According to r2SCAN, TiBi₂ in Fddd has an elastic constant (C44) of 33.5 GPa, an elastic constant (C55) of 55.1 GPa and an elastic constant (C66) of 32.1 GPa.
At the r2SCAN level, Hf₄TiN₄ in I4/m shows a resistivity times mean free path along worst axis of 23.9 ×10⁻¹⁶ Ω m² and a spin polarisation of current of -12 %.
According to PBEsol, a V_O[0] center in Sc₃O in P6₃/mcm (24-atom supercell) has a density of states within about 0.4 eV of the Fermi level of 1.174 states/eV per atom.
According to r2SCAN+rVV10 and r2SCAN, La₆MgGe₂Se₁₄ in P3 has a largest shear thickness coupling k2 of 5.5 %, a largest clamped film e31f of 0.76 C/m² and a largest harvesting figure of 3.4 GPa.
According to r2SCAN, ScHfIrPd in F4̄3m has a shear modulus of 43.4 GPa, a Young's modulus of 120 GPa, a Poisson ratio of 0.38, a density of 12.4 g/cm³, a hydrostatic bulk modulus of 171 GPa and a universal anisotropy index of 1.1.
At the PBEsol level, CaAgGa4 in C2/m shows a volume of 19.3 Å³/atom.
At the HSE06 level, Ba₄CrTa₃O₁₂ in Im3̄m shows a sizes of the largest moments within atomic spheres (Cr) of 2.38 μB and a sizes of the largest moments within atomic spheres (Ta) of 0.24 μB.
According to r2SCAN, amorphous Si0.6Zr0.4O1.71N0.19 on GaN (remark: a learned potential made the glass) has an insulator density of 3.388 g/cm³ and an insulator's optical permittivity of 3.120.
According to r2SCAN, Tb₃Cu₃Sb₄ in I4̄3d (at a temperature of 300 K) has a lattice thermal conductivity of 2.2 W/(m K), an isotopically pure lattice thermal conductivity of 2.2 W/(m K), a lattice thermal conductivity in 100 nm grains of 1.5 W/(m K), a lattice thermal diffusivity of 1.2 mm²/s, an isochoric heat capacity of 1.83 MJ/(m³ K) and a heat capacity weighted anharmonic linewidth percent of frequency of 1.2.
At the r2SCAN with HSE06 band edges level, a N_O center in PbAs₂O₆ in P3̄1m shows an emission width at 300 K (electron capture at charge 0) of 0.69 eV.
At the r2SCAN+rVV10 level, MgTeCl₆ in C2/m shows a formation energy of -1.26 eV/atom.
According to BEEF-vdW, Tl2LiAgI2Cl2 in Pmm2 (remark: doubtful) has a hole mass (harmonic mean over directions) of 1.309 m_e.